r²SCAN gives HfOS (space group P2_13, no. 198) (remark: without LO-TO splitting) a highest phonon wavenumber at q = 0 (without LO–TO splitting) of 599 cm-1. HSE06 predicts that CaBi2O6 (space group P-31m, no. 162) (-1% (0001) biaxial strain) (remark: without LO-TO splitting) has a highest phonon wavenumber at q = 0 (without LO–TO splitting) of 606 cm-1. r²SCAN+rVV10 predicts that C8H4N2O2 (space group P2_1/c, no. 14) (remark: without LO-TO splitting) has a highest phonon wavenumber at q = 0 (without LO–TO splitting) of 3220 cm-1. GGA-PBEsol predicts that Ta4C2PS (space group P-6m2, no. 187) (remark: without LO-TO splitting) has a highest phonon wavenumber at q = 0 (without LO–TO splitting) of 667 cm-1. GGA-PBEsol predicts that RbPtO6Cl (space group P312, no. 149) (+1% strain along the [0001] axis, no transverse cell relaxation) (remark: without LO-TO splitting) has a highest phonon wavenumber at q = 0 (without LO–TO splitting) of 726 cm-1. r²SCAN predicts that Rb2LiVO4 (space group Cmc21) (remark: without LO-TO splitting) has a highest phonon wavenumber at q = 0 (without LO–TO splitting) of 889 cm-1. r²SCAN predicts that SrCa2As2 (space group P-3m1, no. 164) (-1.2% (0001) biaxial strain) (remark: without LO-TO splitting) has a highest phonon wavenumber at q = 0 (without LO–TO splitting) of 226 cm-1. HSE06 gives Ta3Rh5 (space group Cmmm, no. 65) (under biaxial strain of +1.6% in the (001) plane, other dimensions fixed) (remark: without LO-TO splitting) a highest phonon wavenumber at q = 0 (without LO–TO splitting) of 203 cm-1.